First-principles data

Compound	Space group	Case	Theory	Remark	Magnetic moment [μB/atom]
Ca3EuI8	R-3m	-	r2SCAN+rVV10	-	0.6
Ti2TaC	C2/m	-	r²SCAN	-	0.0
Cu2GaS3	Cc	-	r²SCAN	-	0.0
TbNi2B2C(100) surface	I4/mmm	7.0 Å film	GGA-PBEsol	-	1.0
ReGa2Sn	P42/mnm	-	r2SCAN+rVV10	-	0.0
GeV2S4	P-3m1	-	r²SCAN	-	0.0
RbSb	P212121	-	r²SCAN	-	0.0
Li4CrO4	Cmcm	-	r2SCAN+U	-	0.2
Co2Ni3Rh	C2/m	-	r²SCAN	-	1.2
Sc4SnGeN	Cmcm	-	r²SCAN	-	0.1
1T-HfS2	-	-	r2SCAN+rVV10	-	0.0
ScTiCo8Au2	P-4m2	-	OFR2	doubtful	0.9